{"formula": "Ge2IrNi2Si", "sg": "P4mm", "xc": "DFT-r2SCAN", "unit cell volume [Å³]": 82.00, "number of formula units Z": 1}